First-principles data

At the r2SCAN level, GaAgCoLa2 [P21/m, #11] (remark: metallic, and in good metals electrons carry most of the heat) shows a bulk over shear modulus of 2.60, a longitudinal sound speed of 2.90 km/s, a transverse sound speed of 1.46 km/s, a mean sound speed of 1.64 km/s, a Debye temperature of 168 K and a minimum lattice thermal conductivity of 0.38 W/(m K). At the r2SCAN level, Cu9LaCa2 [R-3m, #166] (remark: metallic, and in good metals electrons carry most of the heat) shows a bulk over shear modulus of 2.91, a longitudinal sound speed of 4.31 km/s, a transverse sound speed of 2.09 km/s, a mean sound speed of 2.35 km/s, a Debye temperature of 277 K and a minimum lattice thermal conductivity of 0.74 W/(m K). At the r2SCAN level, SnIn2Pt3Y3 [Amm2, #38] (remark: metallic, and in good metals electrons carry most of the heat) shows a bulk over shear modulus of 2.36, a longitudinal sound speed of 4.17 km/s, a transverse sound speed of 2.17 km/s, a mean sound speed of 2.43 km/s, a Debye temperature of 260 K and a minimum lattice thermal conductivity of 0.61 W/(m K). At the r2SCAN level, NiMgGe2 [Cmcm, #63] (remark: metallic, and in good metals electrons carry most of the heat) shows a bulk over shear modulus of 2.51, a longitudinal sound speed of 4.86 km/s, a transverse sound speed of 2.48 km/s, a mean sound speed of 2.78 km/s, a Debye temperature of 331 K and a minimum lattice thermal conductivity of 0.87 W/(m K). At the r2SCAN level, Al3PtMg [P21/m, #11] (remark: metallic, and in good metals electrons carry most of the heat) shows a bulk over shear modulus of 3.19, a longitudinal sound speed of 4.32 km/s, a transverse sound speed of 2.03 km/s, a mean sound speed of 2.29 km/s, a Debye temperature of 261 K and a minimum lattice thermal conductivity of 0.69 W/(m K). According to r2SCAN, Mn2Ba2As2O [C2/m, #12] has a bulk over shear modulus of 1.62, a longitudinal sound speed of 4.18 km/s, a transverse sound speed of 2.43 km/s, a mean sound speed of 2.70 km/s, a Debye temperature of 282 K and a minimum lattice thermal conductivity of 0.62 W/(m K). According to r2SCAN, Ta5WMo6 [Immm] (remark: metallic, and in good metals electrons carry most of the heat) has a bulk over shear modulus of 2.65, a longitudinal sound speed of 5.20 km/s, a transverse sound speed of 2.61 km/s, a mean sound speed of 2.92 km/s, a Debye temperature of 342 K and a minimum lattice thermal conductivity of 0.90 W/(m K). According to r2SCAN, In3Ag2Y2 [C2/m, #12] (remark: metallic, and in good metals electrons carry most of the heat) has a bulk over shear modulus of 2.11, a longitudinal sound speed of 4.04 km/s, a transverse sound speed of 2.18 km/s, a mean sound speed of 2.43 km/s, a Debye temperature of 253 K and a minimum lattice thermal conductivity of 0.57 W/(m K).